Within WC, Pd2Ni (P-3m1) is found to have a cell volume V (3 atoms) of 40.52 Å³.
Within r2SCAN+rVV10, ZnLaSbO (No. 129) is found to have a cell volume V of 168.7 Å³, a number of atoms in the cell of 8 and a volume per atom of 21.09 Å³.
Within PBEsol, barite (barium sulfate) is found to have a conventional cell volume (Z = 4) of 342.2 Å³.
Within LDA, HfSiO4 (hafnium silicate) (No. 216) is found to have a cell volume V (24 atoms) of 541.4 Å³ and a volume per atom of 22.56 Å³.
Within r²SCAN, GaIrTa (No. 187) is found to have a cell volume V (Z = 1) of 45.99 Å³ and a volume per atom of 15.33 Å³.
ordered Zr0.5Ti0.5O2 (No. 119) was studied in MACE-MPA-0 (machine-learned potential), where its unit cell volume equals 161.0 Å³ and its number of atoms in the cell equals 12.
Sr3Zn6Al3SiGe2 (C2) was studied in PBEsol, where its conventional cell volume (Z = 2) equals 583.9 Å³.
Within PBEsol, Ru6Ti5As (No. 71) is found to have a volume of the unit cell of 334.9 Å³ and a number of formula units Z of 2.
Within PET-OMAD-S (machine-learned potential), LaCu2NaP2 (No. 164) is found to have a unit cell volume of 111.9 Å³ and a number of formula units Z of 1.
Ti4WNi3 (P4/mmm) was studied in SevenNet-l3i5 (machine-learned potential) (remark: doubtful: it relaxed to a cell whose proportions differ from the given one's by over 8%), where its unit cell volume (Z = 1) equals 113.6 Å³.
Within rVV10, PbRh (No. 191) is found to have a unit cell volume (Z = 3) of 133.6 Å³.
cubic titanium trialuminide was studied in HSE12s, where its unit cell volume (Z = 1) equals 61.78 Å³.